First-principles data

We ran r²SCAN on AgMg2AlTe4 (I-4) and found that its magnetic moment is 0.00 μB/formula unit. When CaY3ScSi3 (P-6c2) is calculated with r²SCAN, the magnetic moment is 0.00 μB/formula unit.